{"compound": "Zr2Ta3Nb3O12", "space_group": "#1", "method": "DFT (r2SCAN)", "conventional cell volume [Å³]": 280.5, "number of formula units Z": 1}
{"compound": "RbCu3SSe", "space_group": "P3m1", "method": "rSCAN", "unit-cell volume (6 atoms) [Å³]": 154.8}
{"compound": "HfPt2", "space_group": "I4/mmm", "method": "r2SCAN+SOC", "cell volume (Z = 2) [Å³]": 102.6}
{"compound": "HfPtSe3Te", "space_group": "P3m1", "method": "optB88-vdW", "cell volume [Å³]": 154.9, "number of formula units Z": 1, "volume per atom [Å³]": 25.82}
{"compound": "CoFePdNi", "space_group": "#10", "method": "DFT (r2SCAN)", "volume of the conventional unit cell [Å³]": 49.01, "number of formula units Z": 1}
{"compound": "V4I5Br3", "space_group": "#8", "method": "r2SCAN+D3(BJ)", "remark": "not the ground state", "cell volume (24 atoms) [Å³]": 722.0}
{"compound": "SrCaY4O8", "space_group": "F-43m", "method": "MACE-MPA-0 (machine-learned potential)", "cell volume [Å³]": 935.6, "number of formula units Z": 4, "volume per atom [Å³]": 16.71}
{"compound": "C5H5BrIN", "space_group": "#11", "method": "PET-MAD-S 1.6+D3(BJ) (machine-learned potential)", "volume of the unit cell [Å³]": 376.1, "number of atoms in the cell": 26, "volume per atom [Å³]": 14.47}
{"compound": "B2Si3GeP2", "space_group": "C2", "method": "hybrid DFT (HSE06)", "cell volume [Å³]": 248.2, "number of formula units Z": 2, "volume per atom [Å³]": 15.51}
{"compound": "Al5P3As2", "space_group": "R3m", "method": "GFN1-xTB (tight binding)", "volume of the conventional unit cell (hexagonal axes) [Å³]": 644.6, "number of formula units Z": 3, "volume per atom [Å³]": 21.49}
{"compound": "theta-Al2O3", "space_group": "#12", "method": "DFT (PBEsol)", "volume of the conventional unit cell [Å³]": 188.5, "number of atoms in the cell": 20}
{"compound": "CuSnBiTe3", "space_group": "#11", "method": "DFT (PBEsol)", "cell volume (Z = 2) [Å³]": 353.0}
{"compound": "Ca4SbAsN", "space_group": "#63", "method": "r2SCAN+rVV10", "volume of the unit cell (28 atoms) [Å³]": 684.3}
{"compound": "InGaSeTe", "space_group": "P63mc", "method": "PET-MAD-S 1.6+D3(BJ) (machine-learned potential)", "cell volume [Å³]": 238.4, "number of formula units Z": 2}
{"compound": "CaMo6Se2S6", "space_group": "#148", "method": "DFT (r2SCAN)", "unit-cell volume (hexagonal axes) [Å³]": 867.1, "number of formula units Z": 3, "volume per atom [Å³]": 19.27}
{"compound": "orthorhombic FeS2", "method": "DFT (PBE)", "conventional cell volume [Å³]": 81.42, "number of atoms in the cell": 6}
{"compound": "Os", "space_group": "P63/mmc", "method": "optB86b-vdW", "volume of the conventional unit cell [Å³]": 28.24, "number of atoms in the cell": 2}
{"compound": "BiVCl6", "space_group": "#148", "method": "DFT (PBEsol)", "volume of the conventional unit cell (hexagonal axes, 24 atoms) [Å³]": 578.4, "volume per atom [Å³]": 24.10}
{"compound": "double perovskite LiSr2ReO6", "space_group": "#87", "method": "r2SCAN+rVV10", "volume of the unit cell (20 atoms) [Å³]": 239.8, "volume per atom [Å³]": 11.99}
{"compound": "AgSn2Se3", "space_group": "#71", "method": "r2SCAN+rVV10", "unit cell volume [Å³]": 288.1, "number of formula units Z": 2}
{"compound": "KRbSn2O3", "space_group": "#166", "method": "DFT-LDA", "conventional cell volume (hexagonal axes) [Å³]": 437.1, "number of atoms in the cell": 21}
{"compound": "Li2MgIn", "space_group": "#225", "method": "DFT (PBE)", "unit-cell volume [Å³]": 305.4, "number of formula units Z": 4}
{"compound": "L12 Au3Cu", "method": "PET-OMat-S (machine-learned potential)", "cell volume (Z = 1) [Å³]": 65.91}
{"compound": "Ir2CoNi5Si8", "space_group": "#6", "method": "GFN1-xTB (tight binding)", "remark": "doubtful: it relaxed to a cell whose proportions differ from the given one's by over 8%", "unit cell volume [Å³]": 224.6, "number of formula units Z": 1}